DFT results

According to r²SCAN, rhombohedral NaInO2 in R-3m, no. 166 has a cell volume per atom of 12 Å³/atom. At the r2SCAN+rVV10 level, monoclinic KTlBeI4 in P21/m, no. 11 shows a mean Bader basin volume V_Bader of K of 22.4 Å³, a mean Bader basin volume V_Bader of Tl of 34.0 Å³, a mean Bader basin volume V_Bader of Be of 2.7 Å³ and a mean Bader basin volume V_Bader of I of 50.0 Å³.